Ti(NO$_3$)$_4$ (titanium tetranitrate) [P2$_1$/c]
functional: at 0 K, the Pockels tensor
largest linear electro-optic coefficient at constant strain: 0.00 pm/V
constant-strain n³r normalised by the permittivity along the field for the most favourable direction: 0.00 pm/V
highest clamped EO figure of merit n³r: 0.00 pm/V